DFT results

Calculations on intermetallic Ta7Fe6 (R-3m, #166) with r2SCAN+DMFT at 600 K with a fixed double counting yield a minimum of the magnetic-ion character at the VBM and at the CBM (DMFT, 0 if gapless or if the gap is set by a wide band) of 0.00 %.